According to r2SCAN+rVV10, Rb3U2PuS6 (space group C2/m) has a density of electronic states at εF of 0.24 per eV per atom. At the r2SCAN+rVV10 level, Ho6CoTe2 (space group P-62m) shows a density of electronic states at εF of 0.82 per eV per atom.